Simulation summary

At the PBE level, InGaAlSb2As (Pm) (remark: doubtful: it includes the strain energy of another functional's geometry) shows a mixing enthalpy with respect to Pm InGaAlAs₃ and Pm InGaAlSb₃ of 29.60 meV atom⁻¹.